K2PbNiO4 (space group C2); r2SCAN+U; effective DOS N_v (T = 300 K): 1.2e+20 per cm³; E(VB) − E(VB−1) in the spin channel of the valence-band maximum: 0.29 eV; energy distance to the opposite-spin VBM: 0.02 eV
Na4Li3Ba8AgTe8F8 (space group P-42m); hybrid DFT (HSE06); theoretical band gap in the presence of spin-orbit coupling: 3.07 eV
cubic potassium hexachloromanganate(IV) (space group Fm3̄m); r2SCAN+U; E(VB) − E(VB−1) in the spin channel of the valence-band maximum: 0.00 eV
Pb2TeBrCl (space group C2/m); rSCAN; CBM effective mass: 0.25 m₀
orthorhombic zinc orthostannate (space group Cmmm); DFT (r2SCAN); distance to the convex hull: 51 meV per atom; cohesive energy E_c: 4.19 eV atom⁻¹; density: 6.36 g/cm^3; DFT+SOC formation energy: -1.682 eV atom⁻¹ [measured: Zn2SnO4 (spinel, Fd-3m): density = 6.393 g/cm³ (X-ray density)]
triclinic Mn₃FeIr₂ (space group P1); DFT (r2SCAN); V/N: 14 Å^3/atom
hexagonal zinc telluride (space group P6₄22), +6.75% shear strain between [0001] and [1-100]; bond-order (force field) (remark: doubtful: it relaxed to a cell whose proportions differ from the given one's by over 8%); wavenumber of the lowest-lying optical phonon at the Brillouin zone centre (negative if imaginary): 30.42 1/cm
monoclinic LaPtSnSi (space group P2₁/m); DFT (r2SCAN); DOS at the Fermi level: 0.34 per eV per atom
CsCl-type zirconium cobalt(111) surface, outermost layer half a plane of Zr, subsurface Co; DFT (r2SCAN); Δz of surface Zr (positive away from the slab center): -0.16 Å
rhombohedral Na₃NiMn₃S₈ (space group R3̄m); DFT (r2SCAN); V/N: 19 Å^3/atom
tetragonal La₃Ta₂N₅Se₂ (space group I4/mmm); DFT (r2SCAN) (remark: has imaginary modes); high-frequency dielectric constant ε_∞: 11.1; refraction index: 3.33; optical anisotropy Δn: 0.430; sub-bandgap reflectance: 0.289; electronic polarizability volume: 37.4 Å³ per formula unit; largest ω_LO among the polar modes: 984 1/cm
monoclinic Cu₂Al₂SeS₃ (space group C2), Mg_Cu, in the growth that favours it most; r2SCAN with HSE06 band edges; defect formation energy E^f for a mid-gap Fermi level: 0.85 eV